Calculated properties

When orthorhombic copper(II) sulphide is calculated with HSE06+SOC, the undoped electrical conductivity over relaxation time along the c axis at 300 K is 34 ×10¹⁸ per Ω m s, the undoped electrical conductivity over relaxation time along the c axis at 600 K is 34 ×10¹⁸ per Ω m s and the undoped electrical conductivity over relaxation time along the c axis at 900 K is 34 ×10¹⁸ per Ω m s.
When CeGeH2Os in Cmcm, #63 is calculated with r2SCAN meta-GGA, the distance between the nearest osmium and hydrogen atoms is 1.72 Å, the distance between the nearest cerium and hydrogen atoms is 2.37 Å and the distance between the nearest osmium and germanium atoms is 2.64 Å.